Calculated properties

We ran SevenNet-0 (machine-learned potential) on BiSO3F (P2_1/m) and found that its shear modulus (VRH average) is 19.94 GPa, its VRH Young's modulus is 51.84 GPa, its Poisson's ratio (Voigt–Reuss–Hill average) is 0.300, its longitudinal sound speed in the polycrystalline material is 3.804 km/s, its transverse sound velocity vt of the polycrystalline aggregate is 2.033 km/s and its Debye temperature from elastic constants is 259.6 K.

When In2GaAlSb4 (P-4m2) is calculated with PET-OMat-S+D3(BJ) (machine-learned potential), the shear modulus (VRH average) is 21.23 GPa, the VRH Young's modulus is 55.03 GPa, the second-order elastic constant C11 is 78.43 GPa, the second-order elastic constant C12 is 20.93 GPa, the second-order elastic constant C13 is 36.10 GPa and the second-order elastic constant C33 is 62.08 GPa.

We ran PET-OMat-S (machine-learned potential) on Au7Ga (Fm-3m) and found that its shear modulus (VRH average) is 7.38 GPa, its VRH Young's modulus is 21.70 GPa, its second-order elastic constant C11 is 127.8 GPa, its second-order elastic constant C12 is 121.3 GPa, its second-order elastic constant C44 is 12.57 GPa and its Poisson's ratio (Voigt–Reuss–Hill average) is 0.471.

When Ca2PI (R-3m) is calculated with LDA, the shear modulus (VRH average) is 25.89 GPa, the VRH Young's modulus is 64.21 GPa, the second-order elastic constant C11 is 83.55 GPa, the second-order elastic constant C12 is 23.77 GPa and the second-order elastic constant C13 is 24.00 GPa.

When IrNiP (P4/nmm) is calculated with MACE-MPA-0 (machine-learned potential), the shear modulus (VRH average) is 53.14 GPa, the VRH Young's modulus is 148.1 GPa, the second-order elastic constant C11 is 308.8 GPa, the second-order elastic constant C12 is 187.2 GPa, the second-order elastic constant C13 is 177.0 GPa and the second-order elastic constant C33 is 386.8 GPa.

When Ag2B2Te2SSe (C2) is calculated with PET-OMat-S (machine-learned potential) (remark: doubtful: the cell is unstable against strain in DFT), the shear modulus (VRH average) is 17.08 GPa, the VRH Young's modulus is 46.86 GPa, the Poisson's ratio (Voigt–Reuss–Hill average) is 0.372, the longitudinal sound speed in the polycrystalline material is 3.744 km/s, the transverse sound velocity vt of the polycrystalline aggregate is 1.691 km/s and the Debye temperature from elastic constants is 205.9 K.

We ran PET-OMat-S (machine-learned potential) on Ti5Ni3 (Im-3m) and found that its shear modulus (VRH average) is 30.63 GPa, its VRH Young's modulus is 85.41 GPa, its second-order elastic constant C11 is 177.4 GPa, its second-order elastic constant C12 is 113.1 GPa, its second-order elastic constant C44 is 29.65 GPa and its Poisson's ratio (Voigt–Reuss–Hill average) is 0.394.

When FeRhSi2 (P4/mmm) is calculated with MACE-MPA-0 (machine-learned potential), the shear modulus (VRH average) is 71.12 GPa, the VRH Young's modulus is 196.6 GPa, the second-order elastic constant C11 is 396.9 GPa, the second-order elastic constant C12 is 227.9 GPa, the second-order elastic constant C13 is 226.5 GPa and the second-order elastic constant C33 is 353.9 GPa.

When TiNi2Pt (P4/mmm) is calculated with SevenNet-0 (machine-learned potential), the shear modulus (VRH average) is 54.31 GPa, the VRH Young's modulus is 147.9 GPa, the second-order elastic constant C11 is 246.1 GPa, the second-order elastic constant C12 is 163.4 GPa, the second-order elastic constant C13 is 143.6 GPa and the second-order elastic constant C33 is 223.0 GPa.

We ran PET-OMat-S (machine-learned potential) on LaTiCu2Ni2 (P-3m1) and found that its shear modulus (VRH average) is 12.83 GPa, its VRH Young's modulus is 36.80 GPa, its second-order elastic constant C11 is 145.4 GPa, its second-order elastic constant C12 is 131.5 GPa, its second-order elastic constant C13 is 55.34 GPa and its second-order elastic constant C33 is 110.9 GPa.

We ran PET-OMat-S (machine-learned potential) on RbKSe (F-43m) and found that its shear modulus (VRH average) is 6.64 GPa, its VRH Young's modulus is 17.26 GPa, its second-order elastic constant C11 is 25.43 GPa, its second-order elastic constant C12 is 8.84 GPa, its second-order elastic constant C44 is 5.72 GPa and its Poisson's ratio (Voigt–Reuss–Hill average) is 0.300.

When SrAuIn2Ge (I4mm) is calculated with PET-OMat-S (machine-learned potential), the shear modulus (VRH average) is 22.99 GPa, the VRH Young's modulus is 60.05 GPa, the second-order elastic constant C11 is 75.38 GPa, the second-order elastic constant C12 is 39.58 GPa, the second-order elastic constant C13 is 35.42 GPa and the second-order elastic constant C33 is 94.30 GPa.